crystal & space group & case & functional & remark & result \\
\hline
Rb2TeI2Cl4 & P-1, No. 2 & gap: HSE06, wavelength: 589, thickness: 500 & r2SCAN+rVV10 with independent particles and HSE06's gap, at 589 nm & - & refractive index at 589 nm (for photon energies below the direct gap) 2.44; optical birefringence at λ = 589 nm (provided ħω is below the direct bandgap) 0.842 \\
2H-aluminum nitride & - & at 4 GPa & GGA-PBEsol & - & softest optical mode frequency at q = 0 (negative if unstable) 235.6 cm⁻¹ \\
Gd4Bi3 & I-43d, No. 220 & - & r2SCAN+rVV10 & - & total magnetic moment per atom 4.3 μB per atom \\
Cs3NbO2(O2)2 & C2 & - & r²SCAN & - & ρ_calc 4.41 g/cc; formation energy ΔEcp relative to the most competing phases 24 meV atom⁻¹; cohesion energy 4.41 eV atom⁻¹ \\
RaHCl & P4/nmm, No. 129 & - & LDA & - & computed energy gap 2.9 eV \\
YScInN3 & P3m1, No. 156 & - & GGA-PBEsol & - & Hill-averaged shear modulus GH 105.0 GPa; VRH-averaged elastic modulus E 264.9 GPa; elastic constant C11 353.5 GPa; elastic constant C12 112.3 GPa; elastic constant C13 97.50 GPa \\
Ba4TiSnO8 & Cmmm & - & the RPA on the volume (on PBEsol's orbitals) & - & V0 (RPA) 15.80 Å3/atom \\
CsAu2 & P6/mmm, No. 191 & - & GGA-PBEsol & - & computed energy gap 0.0 eV \\
UPtAs & P-3m1, No. 164 & - & r²SCAN & - & average volume per atom 21 Å3/atom \\
ErP & Fm-3m & - & PET-OMat-S (machine-learned potential) & not the ground state & average volume per atom 22 Å3/atom \\
B2NP & I-42d, No. 122 & - & SevenNet-0 (machine-learned potential) & - & compression modulus 170 GPa \\
Y6B7F6 & C2/m, No. 12 & - & r2SCAN+rVV10 & - & total magnetic moment per atom 0.0 μB per atom \\
La5DyAl2 & P21/m, No. 11 & - & r²SCAN & - & E_f -0.2 eV atom⁻¹ \\
La2CCl2 & R-3m & - & r2SCAN+D4 & - & ρ_calc 4.53 g/cc \\
thallium tetrafluoroaluminate & P4/mmm, No. 123 & - & r²SCAN & - & E_f -3.2 eV atom⁻¹ \\
elpasolite Cs2NaSbCl6 & - & - & r²SCAN & - & ρ_calc 3.30 g/cc; formation energy ΔEcp relative to the most competing phases -1 meV atom⁻¹; cohesion energy 3.08 eV atom⁻¹ \\
InS3 & C2, No. 5 & - & HSE & - & total magnetic moment per atom 0.0 μB per atom \\
NiRhO3 & R-3 & - & r²SCAN & - & average volume per atom 10 Å3/atom \\
AsPO4 & P1, No. 1 & - & HSE & - & computed energy gap 5.8 eV \\
Na3Ge2Cl7 & P1 & - & r2SCAN+rVV10 & - & average volume per atom 26 Å3/atom \\
Ba2ThO4 & Pbam, No. 55 & - & r²SCAN & - & E_f -3.4 eV atom⁻¹ \\
SrMg2N2 & P-3m1, No. 164 & under biaxial strain of +1.6% in the (0001) plane, other dimensions fixed & PET-OMAD-S (machine-learned potential) & - & E(ε) − E(0) 5.424 meV atom⁻¹; half-trace of the in-plane stress tensor (compression negative) 3.720 GPa \\
Cs2KIrBr6 & Fm-3m, No. 225 & - & r²SCAN & - & total magnetic moment per atom 0.0 μB per atom \\
WMoSe4 & Pmma & sheet, 4 layers & PET-MAD-S 1.6+D3(BJ) (machine-learned potential) & - & energy of cleavage 0.5 J/m2 \\